Q: What does r²SCAN with spin-orbit coupling give for PbInSeI (P63mc)?
A: The Rashba coefficient of the conduction edge in r2SCAN is 0.56 eV Å, the share of the conduction edge's spins on one axis in r2SCAN is 74 %, the overall share of the conduction edge's spins on one axis in r2SCAN is 50 % and the valley splitting of the valence edge in r2SCAN is 0.000 meV.

Task: estimate the r²SCAN with spin-orbit coupling result for Ca2CdAs2 (Cmc21).
Answer: Rashba coefficient of the conduction edge in r2SCAN 0.02 eV Å and valley splitting of the valence edge in r2SCAN 0.000 meV